Computed values

crystal, space group, functional, remark, result
V3Pd2Pt3, Immm, r2SCAN meta-GGA, -, conventional cell volume (16 atoms) 233.4 Å³
SrCaGe, F-43m, r2SCAN meta-GGA, -, conventional cell volume (Z = 4) 409.1 Å³
tetragonal ScMnAsO, "P4/nmm, No. 129", optB88-vdW, -, conventional cell volume (8 atoms) 113.6 Å³
hexagonal Ni4CuAl5, "P-6m2, No. 187", GGA-PBEsol, -, conventional cell volume (10 atoms) 123.7 Å³
o-yttrium manganite, -, r2SCAN+U, -, conventional cell volume 227.6 Å³; number of formula units Z 4; volume per atom 11.38 Å³
orthorhombic ScTaPt2Ga2, "Pmc2_1, No. 26", GGA-PBEsol, -, conventional cell volume (12 atoms) 193.2 Å³
orthorhombic Ce3SbAs2, "Immm, No. 71", r2SCAN+rVV10, -, conventional cell volume 355.9 Å³; number of atoms in the cell 12
monoclinic La6PSb5, "C2/m, No. 12", PET-OMat-S (machine-learned potential), -, conventional cell volume 810.9 Å³; number of atoms in the cell 24
tetragonal SmSnO, "P4/nmm, No. 129", MACE-MPA-0 (machine-learned potential), -, conventional cell volume 131.8 Å³; number of formula units Z 2; volume per atom 21.96 Å³
orthorhombic TiGe, "Pnma, No. 62", GGA-PBEsol, -, conventional cell volume (8 atoms) 124.9 Å³; volume per atom 15.62 Å³
tetragonal niobium oxyphosphate (NbO(PO4)), "P4/n, No. 85", rev-vdW-DF2, -, conventional cell volume 169.0 Å³; number of atoms in the cell 14
rhombohedral Ag4Mn3O8, "R32, No. 155", r2SCAN+U, -, conventional cell volume (hexagonal axes) 2119 Å³; number of formula units Z 12
rhombohedral Ra12CaAu7, "R-3, No. 148", r2SCAN meta-GGA, -, "conventional cell volume (hexagonal axes, Z = 3) 3019 Å³; volume per atom 50.31 Å³"
tetragonal MgCo, "P4/mmm, No. 123", DFT-LDA, -, conventional cell volume 26.18 Å³; number of formula units Z 1
orthorhombic CuIr3, "Cmmm, No. 65", r2SCAN+SOC, -, conventional cell volume 110.2 Å³; number of atoms in the cell 8
rock-salt indium arsenide, -, vdW-DF-cx, -, conventional cell volume 188.3 Å³; number of formula units Z 4
orthorhombic In5P2Sb3, "Imm2, No. 44", PET-MAD-S 1.6 (machine-learned potential), -, conventional cell volume 618.0 Å³; number of formula units Z 2
monoclinic Ba4Zr3S10, "P2_1/c, No. 14", r2SCAN+rVV10, -, conventional cell volume 888.1 Å³; number of formula units Z 2
rhombohedral BaAl2ZrO6, "R-3, No. 148", SevenNet-l3i5+D3(BJ) (machine-learned potential), -, "conventional cell volume (hexagonal axes, Z = 3) 440.2 Å³"
PtZnSeTe, P4/mmm, GGA-PBEsol, -, conventional cell volume 79.62 Å³; number of formula units Z 1
BeCd5Te6, P3m1, GGA-PBEsol, -, conventional cell volume 382.8 Å³; number of formula units Z 1
AlSbO2Se2, Cmmm, GGA-PBEsol, -, conventional cell volume 202.8 Å³; number of formula units Z 2; volume per atom 16.90 Å³
B2 lead telluride, -, GGA-PBEsol, -, conventional cell volume 59.23 Å³; number of atoms in the cell 2
BaLuFe2O5, P4/mmm, r2SCAN meta-GGA, doubtful, conventional cell volume (Z = 1) 113.1 Å³